Simulation summary

At the PBEsol level, alpha-Ta shows a cell volume of 35.27 Å³ and a number of atoms in the cell of 2.
At the r2SCAN+rVV10 level, hexagonal BaF<sub>2</sub> shows a cell volume V (Z = 2) of 98.58 Å³.
At the PBEsol level, Gd2 O3 (space group P-4m2) shows a volume of the conventional unit cell (Z = 1) of 79.47 Å³.
According to PBEsol, Ag1 In2 Zr1 (space group P4/mmm) has a unit-cell volume (Z = 1) of 80.67 Å³.